DFT results

Within DFT-r2SCAN, B-Nb2O5 [C2/c] is found to have a directionally averaged linear thermal expansion coefficient α_L at 100 K of 0.9 ppm/°C, a directionally averaged linear thermal expansion coefficient α_L at 200 K of 2.7 ppm/°C, a directionally averaged linear thermal expansion coefficient α_L at 300 K of 3.8 ppm/°C, a directionally averaged linear thermal expansion coefficient α_L at 400 K of 4.3 ppm/°C, a directionally averaged linear thermal expansion coefficient α_L at 500 K of 4.6 ppm/°C and a directionally averaged linear thermal expansion coefficient α_L at 700 K of 4.9 ppm/°C. Measurements on Nb2O5 (phase not stated) find a linear thermal expansion coefficient of 0 10⁻⁶/K (300 to 473 K). Within DFT-r2SCAN, Ag3BiCd2O6 [C2/m] is found to have a directionally averaged linear thermal expansion coefficient α_L at 1000 K of 8.6 ppm/°C and a directionally averaged linear thermal expansion coefficient α_L at 1300 K of 8.8 ppm/°C. Within r2SCAN+U, Mg6MnO8 [Fm-3m] is found to have a directionally averaged linear thermal expansion coefficient α_L at 1000 K of 12.5 ppm/°C and a directionally averaged linear thermal expansion coefficient α_L at 1300 K of 12.6 ppm/°C. Within DFT-r2SCAN, NiAs-type TiSb is found to have a directionally averaged linear thermal expansion coefficient α_L at 100 K of 5.2 ppm/°C, a directionally averaged linear thermal expansion coefficient α_L at 200 K of 8.2 ppm/°C, a directionally averaged linear thermal expansion coefficient α_L at 300 K of 9.0 ppm/°C, a directionally averaged linear thermal expansion coefficient α_L at 400 K of 9.3 ppm/°C, a directionally averaged linear thermal expansion coefficient α_L at 500 K of 9.5 ppm/°C and a directionally averaged linear thermal expansion coefficient α_L at 700 K of 9.7 ppm/°C. MgVO3 [Cmcm] was studied in r2SCAN+U, where its directionally averaged linear thermal expansion coefficient α_L at 1000 K equals 4.1 ppm/°C and its directionally averaged linear thermal expansion coefficient α_L at 1300 K equals 4.2 ppm/°C. 3C-SiC [F-43m] was studied in DFT-r2SCAN, where its directionally averaged linear thermal expansion coefficient α_L at 1000 K equals 5.0 ppm/°C and its directionally averaged linear thermal expansion coefficient α_L at 1300 K equals 5.2 ppm/°C. Within DFT-r2SCAN, α-ZrSi is found to have a directionally averaged linear thermal expansion coefficient α_L at 1000 K of 8.5 ppm/°C and a directionally averaged linear thermal expansion coefficient α_L at 1300 K of 8.6 ppm/°C. Within r2SCAN+rVV10, GaAlSb2 [I-42d] is found to have a directionally averaged linear thermal expansion coefficient α_L at 1000 K of 6.2 ppm/°C and a directionally averaged linear thermal expansion coefficient α_L at 1300 K of 6.2 ppm/°C. 2H-WS2 was studied in r2SCAN+rVV10, where its directionally averaged linear thermal expansion coefficient α_L at 100 K equals 4.1 ppm/°C, its directionally averaged linear thermal expansion coefficient α_L at 200 K equals 6.1 ppm/°C, its directionally averaged linear thermal expansion coefficient α_L at 300 K equals 6.9 ppm/°C, its directionally averaged linear thermal expansion coefficient α_L at 400 K equals 7.2 ppm/°C, its directionally averaged linear thermal expansion coefficient α_L at 500 K equals 7.4 ppm/°C and its directionally averaged linear thermal expansion coefficient α_L at 700 K equals 7.6 ppm/°C. CaTa2O6 [Pnma] was studied in DFT-r2SCAN, where its directionally averaged linear thermal expansion coefficient α_L at 1000 K equals 9.8 ppm/°C and its directionally averaged linear thermal expansion coefficient α_L at 1300 K equals 9.9 ppm/°C. Within DFT-r2SCAN, orthorhombic CuNb2O6 is found to have a directionally averaged linear thermal expansion coefficient α_L at 100 K of 3.0 ppm/°C, a directionally averaged linear thermal expansion coefficient α_L at 200 K of 5.2 ppm/°C, a directionally averaged linear thermal expansion coefficient α_L at 300 K of 6.3 ppm/°C, a directionally averaged linear thermal expansion coefficient α_L at 400 K of 6.9 ppm/°C, a directionally averaged linear thermal expansion coefficient α_L at 500 K of 7.2 ppm/°C and a directionally averaged linear thermal expansion coefficient α_L at 700 K of 7.5 ppm/°C. Within r2SCAN+U, Mn3WO6 [R-3] is found to have a directionally averaged linear thermal expansion coefficient α_L at 1000 K of 13.2 ppm/°C.